{"compound": "rock-salt lithium hydride", "method": "r²SCAN", "conventional cell volume [Å³]": 64.32, "number of atoms in the cell": 8}